First-principles data

Task: estimate the r2SCAN+U+rVV10 result for monoclinic VMgRbI₆ (C2).
Answer: EFG Vzz (Rb) -2.10 ×10²¹ V/m², asymmetry parameter of the electric field gradient at Rb 0.09, absolute value of the nuclear quadrupole coupling constant of rubidium 6.79 MHz, maximum rubidium nuclear quadrupole resonance (NQR) frequency 3.40 MHz, EFG Vzz (Mg) 0.186 ×10²¹ V/m² and asymmetry parameter of the electric field gradient at Mg 0.15

Task: estimate the r2SCAN meta-GGA result for tetragonal Rh₂Y₂Ca (P4/mbm).
Answer: EFG Vzz (Rh) 0.92 ×10²¹ V/m² and asymmetry parameter of the electric field gradient at Rh 0.73

Q: What does r2SCAN meta-GGA give for orthorhombic Rh₅MoNb₄ (Pmmm)?
A: The EFG Vzz (Mo) is 0.91 ×10²¹ V/m², the asymmetry parameter of the electric field gradient at Mo is 0.87, the absolute value of the nuclear quadrupole coupling constant of molybdenum is 0.486 MHz and the maximum molybdenum nuclear quadrupole resonance (NQR) frequency is 0.131 MHz.

Q: What does r2SCAN+rVV10 give for monoclinic PuY₂Tl₃Te₆ (C2/m)?
A: The EFG Vzz (Y) is 0.22 ×10²¹ V/m² and the asymmetry parameter of the electric field gradient at Y is 0.65.